Compound, Symmetry, Method, Result
LaRhCuSn2, P4/nmm, DFT-r2SCAN, field gradient Vzz (La) 7.22 ×10²¹ V/m²; field gradient's asymmetry (La) 0.00; quadrupole coupling size (La) 36.0 MHz; highest NQR line (La) 7.71 MHz; field gradient Vzz (Rh) -0.92 ×10²¹ V/m²; field gradient's asymmetry (Rh) 0.00
CaTh(PO4)2, P-1, DFT-r2SCAN, field gradient Vzz (Ca) 2.24 ×10²¹ V/m²; field gradient's asymmetry (Ca) 0.48; quadrupole coupling size (Ca) 2.21 MHz; highest NQR line (Ca) 0.461 MHz; field gradient Vzz (Th) 22.5 ×10²¹ V/m²; field gradient's asymmetry (Th) 0.81
AgTiF5, C2/c, DFT-r2SCAN, field gradient Vzz (Ag) 4.41 ×10²¹ V/m²; field gradient's asymmetry (Ag) 0.92; field gradient Vzz (Ti) 8.21 ×10²¹ V/m²; field gradient's asymmetry (Ti) 0.35; quadrupole coupling size (Ti) 49.0 MHz; highest NQR line (Ti) 10.4 MHz
K2Cd(SeO3)2, R-3m, DFT-r2SCAN, field gradient Vzz (K) -0.29 ×10²¹ V/m²; field gradient's asymmetry (K) 0.00; quadrupole coupling size (K) 0.426 MHz; highest NQR line (K) 0.213 MHz; field gradient Vzz (Cd) -3.19 ×10²¹ V/m²; field gradient's asymmetry (Cd) 0.00
NaUVO5, C2/c, r2SCAN+U, field gradient Vzz (Na) 1.41 ×10²¹ V/m²; field gradient's asymmetry (Na) 0.51; quadrupole coupling size (Na) 3.54 MHz; highest NQR line (Na) 1.85 MHz; field gradient Vzz (V) -5.08 ×10²¹ V/m²; field gradient's asymmetry (V) 0.11
AgScGeS3, Pnma, DFT-r2SCAN, field gradient Vzz (Ge) -9.50 ×10²¹ V/m²; field gradient's asymmetry (Ge) 0.12; quadrupole coupling size (Ge) 45.0 MHz; highest NQR line (Ge) 7.50 MHz
LiInThCl6, P-31c, r2SCAN+rVV10, field gradient Vzz (Cl) -2.77 ×10²¹ V/m²; field gradient's asymmetry (Cl) 0.93; quadrupole coupling size (Cl) 5.47 MHz; highest NQR line (Cl) 3.11 MHz
AgCu2TaSe4, P-42m, r2SCAN+rVV10, field gradient Vzz (Ag) -5.05 ×10²¹ V/m²; field gradient's asymmetry (Ag) 0.00; field gradient Vzz (Cu) -1.43 ×10²¹ V/m²; field gradient's asymmetry (Cu) 0.26; quadrupole coupling size (Cu) 7.62 MHz; highest NQR line (Cu) 3.85 MHz
CaYSi4, Immm, DFT-r2SCAN, field gradient Vzz (Si) 2.08 ×10²¹ V/m²; field gradient's asymmetry (Si) 0.80
Mg2HfPt9, P4/mmm, DFT-r2SCAN, field gradient Vzz (Mg) 0.09 ×10²¹ V/m²; field gradient's asymmetry (Mg) 0.00; quadrupole coupling size (Mg) 0.424 MHz; highest NQR line (Mg) 0.127 MHz; field gradient's asymmetry (Hf) 0.00
Mg2TiPd9, P4/mmm, DFT-r2SCAN, field gradient Vzz (Mg) 0.18 ×10²¹ V/m²; field gradient's asymmetry (Mg) 0.00; quadrupole coupling size (Mg) 0.852 MHz; highest NQR line (Mg) 0.256 MHz; field gradient Vzz (Ti) -0.35 ×10²¹ V/m²; field gradient's asymmetry (Ti) 0.00
AgSb4, P21/c, r2SCAN+rVV10, field gradient Vzz (Ag) 4.17 ×10²¹ V/m²; field gradient's asymmetry (Ag) 0.59
Cu2CdGeSe2S2, Fmm2, DFT-r2SCAN, field gradient Vzz (Cu) 1.78 ×10²¹ V/m²; field gradient's asymmetry (Cu) 0.31; quadrupole coupling size (Cu) 9.45 MHz; highest NQR line (Cu) 4.80 MHz; field gradient Vzz (Cd) 4.79 ×10²¹ V/m²; field gradient's asymmetry (Cd) 0.05
U2H2Br3Cl, P3m1, r2SCAN+rVV10, field gradient Vzz (Cl) -0.29 ×10²¹ V/m²; field gradient's asymmetry (Cl) 0.66; quadrupole coupling size (Cl) 0.563 MHz; highest NQR line (Cl) 0.301 MHz
Ca4Au5Si2, P2/m, DFT-r2SCAN, field gradient Vzz (Si) -1.12 ×10²¹ V/m²
HgZn(SCN)4, I-4, DFT-r2SCAN, field gradient Vzz (Zn) 1.13 ×10²¹ V/m²; field gradient's asymmetry (Zn) 0.00; quadrupole coupling size (Zn) 3.32 MHz; highest NQR line (Zn) 0.997 MHz; field gradient's asymmetry (C) 0.01